First-principles data

Calculations on Pd4S (space group P-421c, #114) with DFT-r2SCAN yield a vibrational entropy at 50 K of 22.5 J/(mol K), a vibrational entropy at 100 K of 68.5 J/(mol K), a vibrational entropy at 200 K of 138.5 J/(mol K), a vibrational entropy at 298 K of 184.5 J/(mol K), a vibrational entropy at 600 K of 269.5 J/(mol K) and a vibrational entropy at 1000 K of 332.5 J/(mol K). In the lab, Pd4S (P-421c) shows a standard entropy of 180 J/(mol K) (298 K). Calculations on amorphous iron-cobalt-boron (60 at.% Fe, 24 at.% Co and 16 at.% B) with DFT-r2SCAN (remark: a learned potential made the glass; some cells are partly ordered) yield a S_vib at T = 300 K of 3.14 k_B per atom and a ZPE of 46.3 meV atom⁻¹.